Computed values

formula  symmetry  system  theory  magnetic-ion share of the DMFT DOS at the gap edge where that share is smaller (0 if gapless or if a wide band sets the gap) [%]  electronic heat capacity coefficient by DMFT [mJ/(mol K²)]
intermetallic LuCoIn2  Cmcm  double counting: fixed, bands: r2scan, kelvin: 600  r²SCAN+DMFT at 600 K with a fixed double counting  0.00  9.6
Cr2C  Pbcn  -  PBEsol+DMFT at 600 K with a fixed double counting  0.00  12.99
V4PtGa3  P-4m2  double counting: fixed, bands: pbesol, kelvin: 600  PBEsol+DMFT at 600 K with a fixed double counting  0.00  36.0
Ti3MoC4 (titanium molybdenum carbide)  R-3m  -  r²SCAN+DMFT at 600 K with a fixed double counting  0.00  4.56
intermetallic VNiAl  P4mm  double counting: fixed, bands: pbesol, kelvin: 600  PBEsol+DMFT at 600 K with a fixed double counting  0.00  14.58
intermetallic Ni2Pd3  P4/nmm  -  r²SCAN+DMFT at 600 K with a fixed double counting  0.00  54.5
HfVFeC (hafnium vanadium iron carbide)  I4mm  double counting: fixed, bands: pbesol, kelvin: 600  PBEsol+DMFT at 600 K with a fixed double counting  0.00  20.8
LaCoSi (lanthanum cobalt silicide)  P4/nmm  double counting: fixed, bands: pbesol, kelvin: 600  PBEsol+DMFT at 600 K with a fixed double counting  0.00  11.4
CaNi2SnAs (calcium nickel tin arsenide)  I4mm  -  r²SCAN+DMFT at 600 K with a fixed double counting  0.00  8.55
intermetallic Ti2VGa  P-6m2  -  PBEsol+DMFT at 600 K with a fixed double counting  0.00  5.6
intermetallic CoGa4Al  I4/mcm  -  r²SCAN+DMFT at 600 K with a fixed double counting  0.00  6.24
Ti3Mn3N (titanium manganese nitride)  Fd-3m  double counting: fixed, bands: r2scan, kelvin: 600  r²SCAN+DMFT at 600 K with a fixed double counting  0.00  13.3